First-principles data

Within r2SCAN, V_Se[0] in La4O4Se3 (Amm2, No. 38) (Wyckoff position 4c at (0.35, 0, 0.36), Se-rich limit) is found to have a unrelaxed formation energy of 1.69 eV and a change of net moment of 0.0 μB.